When Na2NpO2Br4 (C2/m) is calculated with r2SCAN+rVV10, the unsigned on-site spin magnetic moment (Np, w/ SOC) is 0.75 Bohr magnetons.